Crystal	Symmetry	Functional	Remark	Result
ordered In₁.₅Al₀.₅F₃	Fmmm, orthorhombic	HSE06 with spin–orbit coupling	-	undoped Seebeck coefficient (a, 900 K) -368 μV/K; undoped Seebeck coefficient (b, 900 K) 430 μV/K; undoped Seebeck coefficient (c, 900 K) -851 μV/K
Sc₂Te₃	Fddd, orthorhombic	r²SCAN with spin–orbit coupling	The undoped crystal's own electrons and holes change the coefficient by 10 μV/K or more up to 10¹⁹ per cm³ at 300 K, up to 10²⁰ at 600 K and up to 10²⁰ at 900 K, and the second set's often at heavier doping and lower temperature too. Those values, of which some even have their sign reversed, hang on the overlap, and on giving electrons and holes the same relaxation time. r2SCAN can close a real gap. HSE06 gives these bands a gap of 0.26 eV	undoped Seebeck coefficient (c, 300 K) -13 μV/K; undoped Seebeck coefficient (c, 600 K) -8 μV/K; undoped Seebeck coefficient (c, 900 K) -5 μV/K
Zr₂NiRuSb₂	I4̄2d, tetragonal	r²SCAN with spin–orbit coupling	The undoped crystal's own electrons and holes change the coefficient by 10 μV/K or more up to 10¹⁸ per cm³ at 600 K and up to 10¹⁹ at 900 K, and the second set's often at heavier doping and lower temperature too. Those values, of which some even have their sign reversed, hang on the gap, and on giving electrons and holes the same relaxation time. HSE06 gives these bands a gap of 0.83 eV	undoped Seebeck coefficient (600 K) -78 μV/K; undoped Seebeck coefficient (900 K) -102 μV/K
La₂Zn₆Ge₃	P6̄2m, hexagonal	r²SCAN with spin–orbit coupling	The undoped crystal's own electrons and holes change the coefficient by 10 μV/K or more up to 10²⁰ per cm³ at 300 K, up to 10²⁰ at 600 K and up to 10²¹ at 900 K, and the second set's often at heavier doping and lower temperature too. Those values, of which some even have their sign reversed, hang on the overlap, and on giving electrons and holes the same relaxation time. r2SCAN can close a real gap. HSE06 gives these bands no gap	undoped Seebeck coefficient (300 K) -38 μV/K; undoped Seebeck coefficient (600 K) -39 μV/K; undoped Seebeck coefficient (900 K) -25 μV/K